Simulation summary

TlHgInBrCl$_{5}$ in P1 was studied in GGA-PBEsol, where its longitudinal acoustic velocity (polycrystalline average) equals 2.313 km/s, its isotropic aggregate V$_{S}$ equals 1.061 km/s and its Debye temperature (elastic) equals 113.9 K.
calciborite (CaB2O4) in Pccn was studied in r²SCAN (remark: without LO-TO splitting), where its highest phonon wavenumber at q = 0 (without LO–TO splitting) equals 1454 cm⁻¹.
Within HISS, Ir2CoNiSi2 in P3m1 is found to have a computed bandgap energy of 0.00 eV.
RbNbNiS$_{3}$ in P2$_{1}$/m was studied in HSE, where its computed bandgap energy equals 0.00 eV.
Ir$_{4}$Pd$_{2}$In$_{5}$Ga in I4/mmm was studied in SCAN (remark: doubtful: it includes the strain energy of another functional's geometry), where its mixing enthalpy with respect to P4/mmm Ir$_{2}$PdGa$_{3}$ and P4/mmm Ir$_{2}$PdIn$_{3}$ equals 8.187 meV/atom.
Rh5SnAs in P4/mmm was studied in r²SCAN, where its computed fundamental gap including spin–orbit effects equals 0.00 eV.
Within r²SCAN, Mg$_{2}$Ni$_{4}$AsP$_{3}$ in Amm2 (remark: without LO-TO splitting) is found to have a highest phonon wavenumber at q = 0 (without LO–TO splitting) of 481 cm⁻¹.
Within HSE06 with spin–orbit coupling, holes in barium hexafluoroantimonate in P$\bar{1}$ (remark: The holes are so heavy that they may hop rather than move in bands, which the calculation assumes) is found to have a thermoelectric power at 600 K and a carrier density of 1e+18 cm⁻³ of 879 μV/K, a thermoelectric power at 600 K and a carrier density of 1e+19 cm⁻³ of 681 μV/K, a thermoelectric power at 600 K and a carrier density of 1e+20 cm⁻³ of 483 μV/K and a thermoelectric power at 600 K and a carrier density of 1e+21 cm⁻³ of 285 μV/K.
Within r²SCAN, a Re/BP(110) Schottky contact is found to have an interfacial energy per unit area (γ$_{int}$) of 1.86 J/m^2.
The (321) facet of Hf$_{4}$Ge$_{3}$ in I$\bar{4}$3d was studied in r²SCAN, where its specific surface energy equals 1.94 J/m^2.
Ca2Bi2O7 in Fd-3m was studied in r²SCAN (remark: the magnetic order is undecided), where its site magnetic moment (max.) equals 0.11 Bohr magnetons, its J$_{s}$ equals 0.01 T and its abs((N_↑ − N_↓)/(N_↑ + N_↓)) at E$_{F}$ equals 83 %.
The (203) facet of Li$_{5}$Ag$_{4}$CuSc$_{6}$In$_{4}$O$_{20}$ in C2/m was studied in r²SCAN (remark: may be polar), where its specific surface energy equals 1.07 J/m^2.
Within r²SCAN, Sc$_{2}$CuSi$_{3}$ in Fmmm is found to have a mean formation energy of a set of vacancies of 1.40 eV.
ordered Hf$_{1.5}$Zr$_{0.5}$Cu in P4mm was studied in r²SCAN, where its bare plasma frequency ω$_{pl}$ equals 3.38 eV, its rms Fermi velocity ⟨v_F²⟩^(1/2) equals 4.13 ×10⁵ m/s, its resistivity–mean free path product (ρλ) equals 19.3 ×10⁻¹⁶ Ω m², its min. plasma freq. equals 2.70 eV, its max. plasma freq. equals 3.67 eV and its best-axis ρλ equals 15.9 ×10⁻¹⁶ Ω m².
Within r²SCAN+rVV10, LiBrF6 in C2/m is found to have a V$_{zz}$(Li) of 0.014 ×10²¹ V/m², a η$_{Q}$(Li) of 0.22, a magnitude of the Li quadrupole coupling constant of 0.013 MHz, a maximum lithium nuclear quadrupole resonance (NQR) frequency of 0.007 MHz, a V$_{zz}$(Br) of 4.67 ×10²¹ V/m² and a η$_{Q}$(Br) of 0.39.
Ba2Ni3O8 in C2/m was studied in r²SCAN+U with spin–orbit coupling (remark: The undoped crystal's own electrons and holes change the coefficient by 10 μV/K or more up to 10¹⁸ per cm³ at 600 K and up to 10¹⁹ at 900 K, and the second set's often at heavier doping and lower temperature too. Those values hang on the gap, and on giving electrons and holes the same relaxation time. HSE06 gives these bands a gap of 2.23 eV), where its Seebeck coefficient along the maximum-conductivity direction at zero doping and T = 600 K equals -310 μV/K, its Seebeck coefficient along the maximum-conductivity direction at zero doping and T = 900 K equals -291 μV/K, its intrinsic S at T = 600 K along the principal axis with the second-largest σ equals 596 μV/K, its intrinsic S at T = 900 K along the principal axis with the second-largest σ equals 383 μV/K, its undoped Seebeck coefficient along the third-best conducting direction at 600 K equals -511 μV/K and its undoped Seebeck coefficient along the third-best conducting direction at 900 K equals -201 μV/K.
Within r²SCAN+U, Fr$_{2}$LiMnO$_{4}$ in Cmc2$_{1}$ is found to have an electron effective mass m$_{e}$* along the a direction of 1.4 m_0.
amorphous Ge16As11Se73 was studied in r²SCAN+rVV10 (remark: a learned potential made the glass), where its harmonic c$_{V}$ at 500 K equals 0.315 J/g·K and its harmonic c$_{V}$ at 600 K equals 0.317 J/g·K.
ordered Cd$_{0.25}$Hg$_{0.75}$Te in I$\bar{4}$2m was studied in GGA-PBEsol, where its heat of formation equals -0.20 eV per atom.
Nb$_{3}$WSe$_{2}$S$_{6}$ in Imm2 was studied in r²SCAN+rVV10, where its orbital-resolved DOS at E$_{F}$ for Nb 4d (eV⁻¹ per Nb atom) equals 0.68, its orbital-resolved DOS at E$_{F}$ for W 5d (eV⁻¹ per W atom) equals 0.60, its orbital-resolved DOS at E$_{F}$ for Se 4p (eV⁻¹ per Se atom) equals 0.090 and its orbital-resolved DOS at E$_{F}$ for S 3p (eV⁻¹ per S atom) equals 0.11.
PdNiCuAl in I$\bar{4}$m2 was studied in GGA-PBEsol, where its lowest zone-centre optic mode frequency (negative when imaginary) equals 151.2 cm⁻¹, its phonon-limited in-plane resistivity ρ$_{ab}$ at 300 K equals 5.748 μΩ·cm, its phonon-limited electrical resistivity ρ$_{c}$ at 300 K equals 2.745 μΩ·cm, its electron-phonon coupling strength λ equals 0.145 and its average distance an electron travels between collisions at 300 K equals 25.90 nm.
Within r²SCAN+U shifted to the HSE06 gap, RbCuCrF$_{6}$ in C2 is found to have a n(589 nm) nearly ⊥ bc of 1.46, a n (E ∥ b, λ = 589 nm) of 1.48 and a principal index of refraction at λ = 589 nm with vibration direction 8° from c of 1.52.
Within r²SCAN+U shifted to the HSE06 gap, Li$_{3}$Mn$_{2}$CrO$_{6}$ in C2/m is found to have a computed E$_{onset}$ − E$_{g}$ of 0.26 eV, a direct optical absorption onset E$_{onset}$ at 10 μm⁻¹ of 4.66 eV, a direct optical absorption coefficient α at λ = 589 nm of 0.00 per μm and an ideal solar conversion efficiency of a 0.5 micron thick PV cell without phonon-assisted absorption of 7.9 %.
Within DFT-LDA, YLuNb$_{2}$O$_{8}$ in C2 is found to have a heat of formation of -3.48 eV per atom.